Computed values

CaCTeO5 [Pbca] by DFT-r2SCAN -> pressure derivative of the band gap 26.4 meV/GPa, calculated dE_g/d ln V -1.53 eV, calculated aV (lowest direct gap) -1.66 eV, bulk modulus under hydrostatic loading 57.9 GPa
MnO(SeO4) [C2/c] by r²SCAN+U -> pressure derivative of the band gap 48.6 meV/GPa, calculated dE_g/d ln V -3.78 eV, calculated aV (lowest direct gap) -3.71 eV, d ln μ/d ln V of the magnetic moment μ 0.21, bulk modulus under hydrostatic loading 77.8 GPa